Computed values

According to r2SCAN, MnRu2Ta (Fm-3m) has a states at the Fermi level per eV per atom of its element (Ta 5d) of 0.68, a states at the Fermi level per eV per atom of its element (Mn 3d) of 0.41 and a states at the Fermi level per eV per atom of its element (Ru 4d) of 0.78.

At the r2SCAN level, MgSc2Y (Immm) shows a states at the Fermi level per eV per atom of its element (Y 4d) of 1.35 and a states at the Fermi level per eV per atom of its element (Sc 3d) of 1.38.

According to r2SCAN, Ag2Au3In2 (C2/m) has a states at the Fermi level per eV per atom of its element (Ag 4d) of 0.051, a states at the Fermi level per eV per atom of its element (Au 5d) of 0.071, a states at the Fermi level per eV per atom of its element (In 5s) of 0.13 and a states at the Fermi level per eV per atom of its element (In 5p) of 0.37.

At the r2SCAN level, CHfInV (P6_3mc) shows a states at the Fermi level per eV per atom of its element (Hf 5d) of 0.36, a states at the Fermi level per eV per atom of its element (V 3d) of 1.05, a states at the Fermi level per eV per atom of its element (In 5s) of 0.019, a states at the Fermi level per eV per atom of its element (In 5p) of 0.15 and a states at the Fermi level per eV per atom of its element (C 2p) of 0.055.

At the r2SCAN level, NiYb3 (Pnma) shows a states at the Fermi level per eV per atom of its element (Yb 5d) of 0.39, a states at the Fermi level per eV per atom of its element (Yb 4f) of 0.62 and a states at the Fermi level per eV per atom of its element (Ni 3d) of 0.26.

According to r²SCAN+U+rVV10, Br4CoTl (P-1) has a states at the Fermi level per eV per atom of its element (Tl 6s) of 0.17, a states at the Fermi level per eV per atom of its element (Tl 6p) of 0.018, a states at the Fermi level per eV per atom of its element (Co 3d) of 0.048 and a states at the Fermi level per eV per atom of its element (Br 4p) of 0.076.

At the r²SCAN+rVV10 level, IrNb2Se6 (C2/m) shows a states at the Fermi level per eV per atom of its element (Ir 5d) of 0.073, a states at the Fermi level per eV per atom of its element (Nb 4d) of 0.49 and a states at the Fermi level per eV per atom of its element (Se 4p) of 0.093.

At the r2SCAN level, FeHfMnZr (F-43m) shows a states at the Fermi level per eV per atom of its element (Hf 5d) of 0.83, a states at the Fermi level per eV per atom of its element (Zr 4d) of 0.79, a states at the Fermi level per eV per atom of its element (Mn 3d) of 1.14 and a states at the Fermi level per eV per atom of its element (Fe 3d) of 0.61.

According to r2SCAN, Mn2Na3Se6Zr (C2/m) has a states at the Fermi level per eV per atom of its element (Mn 3d) of 0.35, a states at the Fermi level per eV per atom of its element (Zr 4d) of 0.077 and a states at the Fermi level per eV per atom of its element (Se 4p) of 0.36.

At the r2SCAN level, Ca2LaPd2 (P2_1/m) shows a states at the Fermi level per eV per atom of its element (Ca 3d) of 0.33, a states at the Fermi level per eV per atom of its element (La 5d) of 1.08, a states at the Fermi level per eV per atom of its element (La 4f) of 0.061 and a states at the Fermi level per eV per atom of its element (Pd 4d) of 0.094.

According to r2SCAN, AgLaPd (P-62m) has a states at the Fermi level per eV per atom of its element (La 5d) of 0.90, a states at the Fermi level per eV per atom of its element (La 4f) of 0.092, a states at the Fermi level per eV per atom of its element (Pd 4d) of 0.10 and a states at the Fermi level per eV per atom of its element (Ag 4d) of 0.039.

According to r2SCAN, La2Pt4AlGe3 (P-4m2) has a states at the Fermi level per eV per atom of its element (La 5d) of 0.75, a states at the Fermi level per eV per atom of its element (La 4f) of 0.084, a states at the Fermi level per eV per atom of its element (Pt 5d) of 0.34, a states at the Fermi level per eV per atom of its element (Al 3p) of 0.50, a states at the Fermi level per eV per atom of its element (Ge 4s) of 0.031 and a states at the Fermi level per eV per atom of its element (Ge 4p) of 0.41.